Simulation summary

[GGA-PBEsol] Sb2SiO5 [P2_1/c, monoclinic]: εs = 16.5
[r²SCAN] MgBe4S5 [P2_1, monoclinic]: εs = 7.3
[r²SCAN] NaHoTi2O6 [Pmn2_1, orthorhombic]: εs = 83.1
[HSE] double perovskite Cs2AgInF6: εs = 9.6
[GGA-PBEsol] Zn3SeTe2 [I-4m2, tetragonal], [001] axis strained uniaxially by +2.4% (remark: doubtful): εs = 11.5
[HSE] LiMgAsO4 [Pnma]: εs = 8.2
[r²SCAN] LaMgCuP2 [P3m1, trigonal]: εs = 20.1
[r2SCAN+rVV10] CaPbCl4 [P4/mmm, tetragonal]: εs = 15.7
[GGA-PBEsol] Sc2O3 (scandium(III) oxide) [R-3c, rhombohedral], [0001] axis strained uniaxially by +1%: εs = 20.7 [measured: unstrained Sc2O3 (bixbyite, Ia-3): static permittivity 14]
[r²SCAN] KNaTeO4 [Pmc2_1, orthorhombic]: εs = 8.9
[GGA-PBE] HfNiSi [F-43m, cubic], external pressure of 16 GPa (remark: doubtful): εs = 23.2
[GGA-PBEsol] tetragonal zirconium oxide, +1% biaxial strain parallel to (110): εs = 62.3 [measured: unstrained ZrO2 (tetragonal, P42/nmc): static permittivity 26 (ceramic, 298 K, at 100 kHz)]
[r2SCAN+D4] Te2SeO7 [Pnma, orthorhombic]: εs = 14.8
[GGA-PBEsol] ScInAl2O6 [R3, rhombohedral]: εs = 14.2
[r²SCAN] K2ZrF6 [C2/c]: εs = 8.0
[GGA-PBEsol] α-lithium magnesium nitride [F-43m, cubic]: εs = 10.2
[r2SCAN+rVV10] YCuS2 [P2_1/c, monoclinic]: εs = 17.4
[r2SCAN+rVV10] Sn2SiS4 [P2_1, monoclinic]: εs = 38.7
[r2SCAN+rVV10] MgTiRhGa [F-43m, cubic]: εs = 37.2
[r²SCAN] Ca2IrH5 [I4mm, tetragonal]: εs = 12.0
[GGA-PBEsol] AlBP2 [P3m1, trigonal] (remark: doubtful): εs = 11.1
[r2SCAN+rVV10] SbAsO3 [P21]: εs = 19.2
[PBE+D3(BJ)] CdCl2-type magnesium dichloride, +1% biaxial strain parallel to (0001): εs = 5.5
[GGA-PBEsol] Ga2S3 [C2]: εs = 10.6 [measured: Ga2S3 (γ, F-43m): static permittivity 7.5 (298 K, infrared reflectivity)]
[r²SCAN] CaMgZr2N4 [R3m, rhombohedral]: εs = 38.4
[GGA-PBEsol] Be4TeO7 [F-43m, cubic], external pressure of 12 GPa: εs = 6.8
[GGA-PBEsol] CdBeSSe [P3m1, trigonal]: εs = 9.0
[r²SCAN] orthorhombic lutetium molybdate: εs = 7.0
[r2SCAN+D4] Au(NH3)Br [P2_1/m, monoclinic]: εs = 4.8
[GGA-PBEsol] wurtzite aluminium phosphide, +1.12% shear, axes [11-20] and [0001]: εs = 10.7 [measured: unstrained AlP (zincblende, F-43m): static permittivity 9.8 (298 K)]
[GGA-PBEsol] BiOF (bismuth oxide fluoride) [R-3m, rhombohedral], -3.6% (0001) biaxial strain, out-of-plane dimension fixed: εs = 24.5
[GGA-PBEsol] Ga3BP4 [P-43m] (remark: doubtful): εs = 12.7